Simulation summary

Within r2SCAN+rVV10, InGa2AsP2 (space group Imm2, #44) is found to have a net magnetic moment of 0.00 μB/formula unit.